Hf3Mo3As2P (P-62m); r2SCAN meta-GGA; optical absorption per unit volume of a small spherical particle in water between 400 and 700 nm 6.9 μm²/μm³; optical absorption per unit volume of a small spherical particle in water between 700 and 1350 nm 3.9 μm²/μm³
Ca6LaTe8 (Fm-3m); r2SCAN+rVV10; mean Bader atomic volume of calcium 14.8 Å3; mean Bader atomic volume of lanthanum 23.2 Å3; mean Bader atomic volume of tellurium 49.6 Å3
Br6 I2 Rb3 U1 (C2/m, no. 12); r2SCAN+U; saturation magnetisation μ_0M_s 0.022 T
C1 Cr2 Rh2 (R-3m, no. 166); r2SCAN meta-GGA; calculated E_gap 0.00 eV
hafnium(0001) [P63/mmc] on tantalum hemicarbide (0001) [P-3m1], coincidence cell 2; r2SCAN+rVV10; interface separation energy 5.15 J/m²; minimum atom–atom distance between film and substrate 3.07 angstrom; work function difference (Hf minus Ta2C) -0.340 eV
manganese gallate (MnGa2O4) (I-4, no. 82); r2SCAN+U; 2p orbital population per O atom (occupied states) 5.0; O 2p-band center vs. VBM (occupied states) -3.12 eV
Dion–Jacobson perovskite RbSr2Nb3O10; r2SCAN meta-GGA; ΔEf -3.06 eV atom⁻¹
dinickel silicide (Ni2Si), thin film exposing the (100) face, roughly 8 angstroms thick; PBEsol+DMFT; highest long-lived on-site d-electron moment in the paramagnetic (PM) phase 0.047 μ_B; maximum instantaneous local moment of a d shell 0.983 μ_B; quasi-particle mass in units of the bare band mass 1.234